BaPd2P2 (space group I4/mmm) (element: Pd) was studied in r2SCAN, harmonic, where its root-mean-square displacement of Pd along one axis at 298 K by r2SCAN equals 0.165 Å.